Calculated properties

compound; symmetry; case; functional; remark; result; experiment
BaNi6B4; P-3m1; neutral Ba vacancy, Ba-rich; DFT-r2SCAN; Another defect let the crystal relax to a form that is 40 meV per atom lower, so the crystal is unstable at 0 K, and these numbers are for the undistorted form; "formation energy before geometry optimization 4.27 eV; ΔM_net 0.0 μ_B"; -
C12H8S4; P-1; -; DFT-HSE06; -; theoretical band gap E_g 3.18 eV; -
Ag6MnCl12; R-3; -; r²SCAN+U+rVV10; -; "average net Bader charge per Ag atom 0.78 e; average net Bader charge per Mn atom 1.54 e; average net Bader charge per Cl atom -0.52 e"; -
MgHfP2; R-3m; -; DFT-r2SCAN; -; "interband imaginary permittivity ε″ at 3 eV 5.9; interband imaginary permittivity ε″ at 5 eV 13"; -
Cs2CaTe2(110) surface; Ibam; -; DFT-r2SCAN; -; γ_surf 0.19 J m-2; -
Y8NiSe4S3; R-3m; -; DFT-r2SCAN; -; "reflectivity at 450 nm 20 %; reflectivity at 550 nm 26 %; reflectivity at 633 nm 41 %; reflectivity at 650 nm 43 %"; -
LaAlS2; P2_1/m; -; DFT-r2SCAN; -; "hole effective mass (harmonic mean over directions) 0.775 mₑ; maximum zone-centre vibrational frequency of the computational cell 425.0 cm^-1"; -
Sr2RuAlO6; Fm-3m; +1% biaxial strain in the (001) plane; DFT-HSE06; not the ground state; magnetic moment per atom 0.30 μB/atom; -
La2MgGa7; P-4m2; -; DFT-r2SCAN; -; "G 28.3 GPa; Young's modulus of elasticity 74.8 GPa; Poisson's ratio σ 0.32; volumetric mass density 6.31 g/cm3; bulk modulus (K) 69.6 GPa; Ranganathan–Ostoja-Starzewski anisotropy index 0.78"; -
Zr3Co2IrGa3; P-62m; -; DFT-r2SCAN; -; "interband imaginary permittivity ε″ at 3 eV 19; interband imaginary permittivity ε″ at 5 eV 12"; -
SmCrS3(100) surface; Pnma; outermost layer S, subsurface Sm, from the bulk band edges; DFT-HSE06; 4f levels left out; E_vac − E_VBM 6.03 eV; -
Sc2RuNi; P4/mmm; -; PET-OMat-S (machine-learned potential); -; lowest Γ-point phonon frequency excluding acoustic modes (imaginary reported as negative) 139.5 cm^-1; -
BaCa2OsO6(O2); P-1; -; r²SCAN shifted to the HSE06 gap; -; "589 nm index of refraction with vibration direction nearly normal to (001) 2.90; refractive index at 589 nm for light polarized at 11° to b 3.04; n(589 nm) at 12° from the a axis 3.50"; -
Rb2MgMnBr6; R-3m; -; DFT-HSE06; -; theoretical band gap E_g 4.23 eV; -
La2Ir3ZnGe4; P-4m2; -; DFT-r2SCAN; -; "unscreened Drude plasma frequency ħω_p 3.83 eV; minimum unscreened plasma energy over polarizations 2.05 eV; position of the lowest plasmon resonance 15.73 eV; −Re(ε)/Im(ε) at a wavelength of 633 nm 0.19; solar absorptance of an opaque sample 43 %; luminous transmittance of a 10 nm thick film 36 %"; -
rhombohedral KPrO2(10-14) deposited on monoclinic Lu2WO6(001); -; -; r²SCAN+rVV10; -; "work of interfacial separation 1.68 J m-2; shortest interatomic distance across the interface 1.88 Å; dipole-induced potential shift at the interface -2.43 eV"; -
Rh(001) on LiF(110) (rock salt type); -; -; r²SCAN+rVV10; this method failed a lab check: a work of adhesion's change between two substrates; "work of separation (WoS) 0.720 J m-2; work of adhesion W_ad (at most 2γ_metal) 0.719 J m-2; Young's contact angle 140 degrees"; -
Ag4Zn2Si2Se3S5; P1; +4.5% uniaxial strain along [100]; DFT-HSE06; -; theoretical E_g^dir 2.470 eV; -
orthorhombic Nb5B6(010) deposited on X1-La2SiO5(010), lattice match 2; -; -; r²SCAN+rVV10; this method failed a lab check: work of separation; work of interfacial separation 1.45 J m-2; -
FeIrB; -; film, in (100) orientation,, about 8 Å thick (on the ordered crystal's own axes); DFT-r2SCAN; -; "electronic density of states near the Fermi level (within about 0.2 eV) 0.503 states/eV per atom; degree of spin polarisation around E_F -28.91 %; largest atomic spin magnetic moment 3.136 μ_B"; -
WCr5Ir6; P2/m; -; DFT-r2SCAN; -; "mean W Bader volume 12.9 Å3; mean Cr Bader volume 9.6 Å3; mean Ir Bader volume 17.7 Å3"; -
SiSe; Cmc2_1; -; the study of doping limits (r²SCAN+rVV10, against HSE06's band edges); -; "n-type dopability limit below the conduction-band minimum (CBM) -0.305 eV; p-type Fermi-level pinning energy above the valence-band maximum -1.34 eV"; -
bcc Na(110) deposited on cubic ScPdSb(110); -; -; r²SCAN+rVV10; this method failed a lab check: work of separation; work of interfacial separation 1.14 J m-2; -
Nb2AuB2; Cmmm; -; DFT-r2SCAN; -; "Nb 4d PDOS per atom integrated over occupied states 4.2; centre of gravity of the occupied Nb 4d states with respect to the Fermi energy -3.24 eV; Au 5d PDOS per atom integrated over occupied states 9.5; centre of gravity of the occupied Au 5d states with respect to the Fermi energy -5.15 eV; B 2p PDOS per atom integrated over occupied states 2.5; centre of gravity of the occupied B 2p states with respect to the Fermi energy -5.01 eV"; -
Zr2BBi; P6_3/mmc; -; DFT-r2SCAN; -; "CIE L* 79; CIELAB a* -1; CIELAB yellow-blue coordinate b* 8; chroma in the CIE L*a*b* colour space 8"; -
CeAl2; Fd-3m; -; DFT-r2SCAN; -; formation energy -0.52 eV atom⁻¹; formation enthalpy = -42 kcal/mol (298 K)
ScPt2Ga4; R-3m; -; DFT (LDA); -; theoretical band gap E_g 0.00 eV; -
Sr3Sc2O5S; P4/mmm; -; N12; -; conduction-band effective mass 0.82 mₑ; -
Cr2GeC MAX phase; P6_3/mmc; -; rVV10; -; "aggregate shear modulus 82.8 GPa; polycrystalline Young's modulus E 215 GPa; polycrystalline Poisson's ratio ν 0.296; c11 268 GPa; c12 124 GPa; c13 121 GPa"; shear modulus = 80 GPa (211 MAX phase), Young's modulus = 245 GPa, Poisson's ratio = 0.29 (211 MAX phase)
Hf5Al3N; P6_3/mcm; dilute Ni dopant; DFT-r2SCAN; it replaces Hf; "enthalpy of solution at saturation 1.05 eV; ΔV -12.5 Å³ per solute atom"; -
CsVCl3; P6_3/mmc; -; r²SCAN+U+rVV10 shifted to the HSE06 gap; -; "n(0) 1.76; ε_∞ 3.10; refractive index at a wavelength of 589 nm 1.79; long-wavelength refractive-index anisotropy 0.053; birefringence Δn at 589 nm 0.061; constringence 42"; -
HfPdGeSi; Pmn2_1; -; DFT-HSE06; without LO-TO splitting; ω_max(Γ) 362 cm^-1; -